Formula, Space group, Case, Functional, Remark, Result
rhombohedral Ca₂NCl, R3̄m, -, r²SCAN, -, "rms displacement at 298 K (Ca, c) 0.083 Å; rms displacement at 298 K (Ca, perpendicular to c) 0.082 Å; rms displacement at 298 K (N, c) 0.091 Å; rms displacement at 298 K (N, perpendicular to c) 0.081 Å; rms displacement at 298 K (Cl, c) 0.095 Å; rms displacement at 298 K (Cl, perpendicular to c) 0.103 Å"
monoclinic CaAgZn, C2/m, -, r²SCAN, -, shear modulus 17.5 GPa; Young's modulus 47.3 GPa; Poisson ratio 0.35; density 5.41 g/cm³; hydrostatic bulk modulus 52.2 GPa; universal anisotropy index 0.49
monoclinic Cu₂GeO₃, Cc, -, HSE06, -, electronic permittivity 4.22; refractive index 2.05; birefringence 0.102; reflectance below the gap 0.119; electronic polarisability 9.22 Å³ per formula unit
C13H12N4O3S, P21/m, -, r2SCAN+rVV10, -, energy above hull 214 meV/atom; cohesive energy 5.02 eV/atom; density 1.57 g/cm³
trigonal Ca₂MgS₃, P3̄m1, at 300 K, r²SCAN, -, lattice thermal conductivity 8.9 W/(m K); isotopically pure lattice thermal conductivity 9.1 W/(m K); lattice thermal conductivity in 100 nm grains 6.8 W/(m K); lattice thermal diffusivity 4.9 mm²/s; isochoric heat capacity 1.79 MJ/(m³ K); heat capacity weighted anharmonic linewidth percent of frequency 1.3
amorphous Zr54Ta27Hf19 oxide, -, -, r2SCAN+rVV10, a learned potential made the glass, electronic dielectric constant 4.63; static dielectric constant 22.0
tetragonal HgZnSeTe, P4̄m2, -, Stillinger-Weber (force field), -, shear modulus (Hill average) 17.49 GPa; Young's modulus (Hill average) 47.07 GPa; elastic constant C11 74.33 GPa; elastic constant C12 35.06 GPa; elastic constant C13 41.84 GPa; elastic constant C33 71.10 GPa
"AlP (110)/CuGaS₂ (110) interface, fit 4", -, -, r2SCAN+rVV10 with dielectric-dependent hybrid r2SCAN band edges, this method missed its lab check, valence offset (film less substrate) -0.22 eV; conduction offset (film less substrate) 0.04 eV